Formula  Symmetry  Functional  Poisson ratio  Density [g/cm³]  Hydrostatic bulk modulus [GPa]
IrMoV14  P4/mmm  r2SCAN  0.39  7.77  201